DFT results

Co3 Ni2 O8 (P-1); r2SCAN+U; vibrational contribution to the entropy at 50 K: 5 J/(mol K); vibrational contribution to the entropy at 100 K: 29 J/(mol K); vibrational contribution to the entropy at 200 K: 103 J/(mol K); vibrational contribution to the entropy at 298 K: 181 J/(mol K); vibrational contribution to the entropy at 600 K: 365 J/(mol K); vibrational contribution to the entropy at 1000 K: 521 J/(mol K)
Al1 Au2 (Pnma); r2SCAN; vibrational contribution to the entropy at 50 K: 25.5 J/(mol K); vibrational contribution to the entropy at 100 K: 57.3 J/(mol K); vibrational contribution to the entropy at 200 K: 101.1 J/(mol K); vibrational contribution to the entropy at 298 K: 129.0 J/(mol K); vibrational contribution to the entropy at 600 K: 180.3 J/(mol K); vibrational contribution to the entropy at 1000 K: 218.1 J/(mol K)
Nb2 Ni1 Ru1 Sn2 (I-42d); r2SCAN; vibrational contribution to the entropy at 50 K: 12.6 J/(mol K); vibrational contribution to the entropy at 100 K: 54.0 J/(mol K); vibrational contribution to the entropy at 200 K: 131.4 J/(mol K); vibrational contribution to the entropy at 298 K: 185.4 J/(mol K); vibrational contribution to the entropy at 600 K: 286.2 J/(mol K); vibrational contribution to the entropy at 1000 K: 361.8 J/(mol K)
Ba2 Se3 (Cmc2_1); r2SCAN+rVV10; vibrational contribution to the entropy at 50 K: 48.0 J/(mol K); vibrational contribution to the entropy at 100 K: 108.5 J/(mol K); vibrational contribution to the entropy at 200 K: 186.0 J/(mol K); vibrational contribution to the entropy at 298 K: 234.0 J/(mol K); vibrational contribution to the entropy at 600 K: 320.5 J/(mol K); vibrational contribution to the entropy at 1000 K: 384.0 J/(mol K)